Calculations on NbPdSi [Pnma] with r2SCAN yield a phonon energy below which half of the resistivity at 77 K lies of 15 meV.
Calculations on SrPdP [P6$_{3}$/mmc] with r2SCAN yield a phonon energy below which half of the resistivity at 77 K lies of 10 meV.
With r2SCAN, we obtain for ZrPd$_{2}$Pt$_{5}$ [I4/mmm] a phonon energy below which half of the resistivity at 77 K lies of 12 meV.
With r2SCAN, we obtain for LuAgSi [P-62m] a phonon energy below which half of the resistivity at 77 K lies of 12 meV.